First-principles data

With OFR2, we obtain for a neutral Mo-site vacancy in tetragonal Ti₂MoSi₂ (space group P4/mbm, No. 127) (cell size N_atoms = 40) a DOS within ~0.4 eV of EF of 0.517 states/eV per atom.
With GGA-PBEsol, we obtain for orthorhombic SiGe₂ (space group Pnnm, No. 58) a lowest optical phonon frequency at Γ (imaginary shown as negative) of 55.68 cm^-1.
With r2SCAN+rVV10, we obtain for BiGaO₃(010) [Pcca]/WS₂(0001) [P6₃/mmc] an interface separation energy of 0.233 J m⁻², a shortest interfacial contact distance of 3.47 Å and an interface dipole potential of -0.0858 eV.
With a thermal average over PBEsol's bands (fitted to HSE06's, with spin-orbit coupling), we obtain for FeSi-type RuSi (space group P213) a m*_cond (electrons, HSE06 bands) of 2.054 mₑ.
Calculations on tetragonal BaYF₅ (space group P4/mmm, No. 123) (-1.5% isotropic strain within the (001) plane) with r2SCAN+D3(BJ) yield a static k value of 10.6.
With r2SCAN+rVV10, we obtain for triclinic C₁₀H₁₅Cl₂CrO (space group P1̄, No. 2) a VBM offset between the two spin channels of 0.34 eV and a fully spin-polarised energy range at the bottom of the conduction band of 0.61 eV.
With r2SCAN+rVV10, we obtain for orthorhombic FeNb₄Te₄ (space group Pbam, No. 55) a single-crystal elastic constant C11 of 35.7 GPa, a single-crystal elastic constant C12 of 10.8 GPa, a single-crystal elastic constant C13 of 13.4 GPa, a single-crystal elastic constant C22 of 34.6 GPa, a single-crystal elastic constant C23 of 6.6 GPa and a single-crystal elastic constant C33 of 199 GPa.
Calculations on tetragonal Y₂Pt₃ZnGe₄ (space group P4̄m2, No. 115) with r2SCAN meta-GGA yield a reflectance at 450 nm of 46 %, a reflectance at 550 nm of 46 %, a reflectance at 633 nm of 45 % and a reflectance at 650 nm of 46 %.
Calculations on monoclinic Ca₄PtBi (space group C2/c, No. 15) with r2SCAN meta-GGA yield a density of states at the Fermi level with spin-orbit coupling of 0.59 per eV per atom.
With GGA-PBEsol, we obtain for monoclinic Zn₃CdSSe₂Te (space group Cm, No. 8) a heat of formation of -0.59 eV atom⁻¹.
With r2SCAN meta-GGA, we obtain for orthorhombic CrRh₃Zn₂ (space group Cmmm, No. 65) an ωp of 3.52 eV, a Fermi velocity vF (rms) of 4.48 ×10⁵ m/s, a bulk resistivity × electron mean free path of 18.7 ×10⁻¹⁶ Ω m², a smallest principal plasma frequency of 3.10 eV, a maximum Drude plasma frequency of 3.89 eV and a resistivity scaling figure of merit ρλ for the best axis of 15.6 ×10⁻¹⁶ Ω m².
Calculations on monoclinic SrBiO(BO₃) (space group P2₁/c, No. 14) with r2SCAN meta-GGA yield a bulk modulus of 85 GPa.
Calculations on Cs2TiO(P2O7) (space group Pnma) with r2SCAN meta-GGA yield an average electron effective mass of 10.00 mₑ.
With HSE06 hybrid DFT, we obtain for alpha-zinc diphosphide (space group P4₃2₁2, No. 96) a heat of formation of -0.33 eV atom⁻¹. When ZnP2 (P43212) is measured, the formation enthalpy is -101.7 kJ/mol (tetragonal, 298 K).
Calculations on hexagonal Mg₆PtIn₂ (space group P6̄2m, No. 189) with r2SCAN meta-GGA yield a σ_abs/V for a small spherical nanoparticle in water at λ = 400–700 nm of 11 μm²/μm³ and a σ_abs/V for a small spherical nanoparticle in water at λ = 700–1350 nm of 3.0 μm²/μm³.
With r2SCAN meta-GGA, we obtain for a neutral Ta-site vacancy in hexagonal LuTa₇O₁₉ (space group P6̄c2, No. 188) (12l site at (0.03, 0.33, 0.16), under Ta-rich conditions) a formation energy E_f of 14.99 eV.